{"formula": "calcium hexaborate (CaB6O10)", "sg": "P2_1/c", "xc": "DFT-r2SCAN", "E_hull [meV atom⁻¹]": 0.0, "cohesive energy (E_coh) [eV/atom]": 6.71, "D_calc [g/cm3]": 2.54, "lab value": "density 2.546 g/cm³ (single crystal, X-ray density, X-ray diffraction)"}
{"formula": "Y2CuAu4Al3", "sg": "P-4m2", "xc": "DFT-r2SCAN", "D_calc [g/cm3]": 9.58}
{"formula": "Ga8As7N", "sg": "F-43m", "xc": "DFT-r2SCAN", "D(EF) [per eV per atom]": 0.061}
{"formula": "Sr3Ti2ReO9", "sg": "P-3m1", "xc": "r2SCAN+U", "net magnetization μ₀M with unconstrained spin directions [T]": 0.00, "net magnetisation per magnetic atom with non-collinear spins allowed [μB]": 0.00}
{"formula": "InAsS3", "sg": "Pnma", "xc": "r2SCAN+rVV10", "volume [Å³/atom]": 23.1}
{"formula": "Pb3SSe2", "sg": "P-3m1", "xc": "DFT (LDA)", "remark": "doubtful: the gap is so narrow that the bands may be inverted", "electron effective mass m* [m_e]": 0.11}
{"formula": "AlAs0.3125P0.6875/GaP heterojunction (substrate: GaP(110))", "xc": "HSE06 + SOC", "conduction band offset of GaP with respect to AlAs0.3125P0.6875 [eV]": 0.621, "valence band offset of AlAs0.3125P0.6875 with respect to GaP [eV]": -0.278, "theoretical energy gap of AlAs0.3125P0.6875 [eV]": 1.875, "theoretical energy gap of GaP [eV]": 2.218}
{"formula": "Sr2InBi2", "sg": "Cmc2_1", "xc": "r2SCAN+rVV10", "Vzz at the In nucleus [×10²¹ V/m²]": 7.58, "EFG asymmetry parameter η at the In site": 0.70, "absolute value of the nuclear quadrupole coupling constant of indium [MHz]": 141, "highest-frequency In NQR line [MHz]": 22.6}
{"formula": "Ti2MoRh", "sg": "P4/mmm", "xc": "DFT-r2SCAN", "Ti 3d orbital occupancy per atom": 2.8, "occupied Ti 3d band center relative to the Fermi level [eV]": -1.89, "Mo 4d orbital occupancy per atom": 5.5, "occupied Mo 4d band center relative to the Fermi level [eV]": -1.73, "Rh 4d orbital occupancy per atom": 8.3, "occupied Rh 4d band center relative to the Fermi level [eV]": -3.25}
{"formula": "Ta2Nb3Mo2", "sg": "R-3m", "xc": "DFT-r2SCAN", "electron–phonon coupling constant λ": 0.66, "Σλ_ν/λ for the three lowest phonon branches (ν = 1–3) [%]": 28, "superconducting transition temperature [K]": 3.8, "superconducting Tc from anisotropic theory [K]": 4.1, "Tc (McMillan) [K]": 4.2, "Allen-Dynes superconducting critical temperature [K]": 4.3}
{"formula": "Ca2AgGe", "sg": "P4/mmm", "xc": "DFT-r2SCAN", "E_f [eV/atom]": -0.49}
{"formula": "thallium metaphosphate (TlPO3)", "sg": "P2_1/c", "case": "free holes", "xc": "HSE06 + SOC", "S (600 K, doping 1e+18 cm⁻³) [μV/K]": 813, "S (600 K, doping 1e+19 cm⁻³) [μV/K]": 615, "S (600 K, doping 1e+20 cm⁻³) [μV/K]": 417, "S (600 K, doping 1e+21 cm⁻³) [μV/K]": 219}
{"formula": "TbPS", "sg": "Pnma", "case": "at 300 K", "xc": "DFT-r2SCAN", "median vg of heat-carrying phonons along the direction of lowest κ [km/s]": 1.9, "τ_median of heat carriers along the axis of smallest κ [ps]": 21}
{"formula": "Bi3Mn2O7", "sg": "Cm", "xc": "r2SCAN+U", "energy offset ΔE to the next same-spin valence band [eV]": 0.37}
{"formula": "BaCu13", "sg": "Fm-3c", "xc": "DFT-r2SCAN", "Ba root mean square displacement (1D RMSD) at 298 K [angstrom]": 0.085, "Cu root mean square displacement (1D RMSD) at 298 K [angstrom]": 0.086}
{"formula": "Ni6Pd2Pt", "sg": "P42/mnm", "xc": "DFT-r2SCAN", "average partial charge on nickel by Bader partitioning [e]": 0.19, "average partial charge on palladium by Bader partitioning [e]": -0.28, "average partial charge on platinum by Bader partitioning [e]": -0.56}
{"formula": "Al2Se5", "sg": "C2/m", "xc": "r2SCAN+D3(BJ)", "theoretical minimum direct energy gap [eV]": 1.773}
{"formula": "HIrSSe", "sg": "R3m", "xc": "DFT-PBEsol", "εs": 10.1}
{"formula": "SrMgAgZn2", "sg": "Imm2", "xc": "DFT-r2SCAN", "imaginary part of the interband dielectric function at 0.5 eV": 75, "imaginary part of the interband dielectric function at 0.75 eV": 43, "imaginary part of the interband dielectric function at 1 eV": 27, "imaginary part of the interband dielectric function at 1.25 eV": 23, "imaginary part of the interband dielectric function at 1.5 eV": 23, "imaginary part of the interband dielectric function at 2 eV": 5.6}
{"formula": "C3H4BN2Cl3", "sg": "P-1", "case": "missing C atom, on the 2i (0.3, 0.74, 0.8) site", "xc": "r2SCAN+rVV10 with HSE06 band edges", "unpaired electron number in the q = 0 state": 0.00, "unpaired electron number in the q = -1 state": 1, "unpaired electron number in the q = -2 state": 0.00}
{"formula": "MoCrRuPt", "sg": "Pmmm", "xc": "DFT-r2SCAN", "logarithmic volume derivative of the magnetic moment": 2.54, "bulk modulus [GPa]": 238}
{"formula": "CsVS2O8", "sg": "P-3", "case": "neutral O vacancy (2-fold site), 36-atom cell, from the pure elements", "xc": "DFT-HSE06", "remark": "doubtful: it includes the strain energy of another functional's geometry", "defect formation enthalpy ΔHf [eV]": 3.10}
{"formula": "SrCaZnP2", "sg": "Cmc21", "xc": "HSE06 + SOC", "intrinsic a-axis conductivity normalised by the relaxation time τ at 600 K [×10¹⁸ per Ω m s]": 0.00076, "intrinsic a-axis conductivity normalised by the relaxation time τ at 900 K [×10¹⁸ per Ω m s]": 0.031, "intrinsic σ/τ along b at 600 K [×10¹⁸ per Ω m s]": 8.8e-05, "intrinsic σ/τ along b at 900 K [×10¹⁸ per Ω m s]": 0.0032, "undoped electrical conductivity over relaxation time along the c axis at 600 K [×10¹⁸ per Ω m s]": 0.00035, "undoped electrical conductivity over relaxation time along the c axis at 900 K [×10¹⁸ per Ω m s]": 0.015}
{"formula": "BaCaFe4O7", "sg": "Cc", "xc": "r2SCAN+U", "bulk modulus [GPa]": 103}